the monoclinic Au5In2 (100) surface (C2/c) (13.1 Å thick) was studied in HISS, where its work function Φ equals 4.56 eV. Within r2SCAN+rVV10, triclinic CaSb2F12 (P-1) is found to have an electron m* at 4° relative to [111] of 0.86 m_e, an electron m* at 29° relative to [110] of 0.89 m_e and a conduction-band effective mass at 17° from the a axis of 0.90 m_e. Within r2SCAN + spin-orbit coupling, rhombohedral HgMnCl4 (R-3m) is found to have a magnetocrystalline anisotropy K of -0.15 MJ/m³, a magnetic anisotropy energy (MAE) of -0.13 meV per magnetic atom and a spin part of the magnetisation of 0.40 T. Within HSE06 hybrid DFT, RbLiCoO3 (Cmcm) is found to have a maximum absolute local magnetic moment on Co (atomic-sphere integration) of 2.11 μB and a maximum absolute local magnetic moment on O (atomic-sphere integration) of 0.52 μB. Within r2SCAN meta-GGA, monoclinic MgPdGa3 (P2_1/c) is found to have a number of 4d electrons per palladium atom in filled states of 9.3, a palladium 4d band centre (filled states only, Fermi level at zero) of -3.92 eV, a number of 4s electrons per gallium atom in filled states of 1.2, a gallium 4s band centre (filled states only, Fermi level at zero) of -6.37 eV, a number of 4p electrons per gallium atom in filled states of 2.3 and a gallium 4p band centre (filled states only, Fermi level at zero) of -3.79 eV. Within r2SCAN+U, orthorhombic Sr2FeScO5 (Cmc2_1) is found to have an average Bader volume per Sr atom of 15.6 Å³, an average Bader volume per Fe atom of 9.1 Å³, an average Bader volume per Sc atom of 8.7 Å³ and an average Bader volume per O atom of 14.3 Å³. monoclinic Y2ScZrSb4 (P2/m) was studied in r2SCAN+rVV10, where its density of states at the Fermi energy equals 0.29 per eV per atom. Within r2SCAN+rVV10, the cubic CsNaMoO4 (100) surface (F-43m) is found to have a surface ionisation energy of 7.04 eV.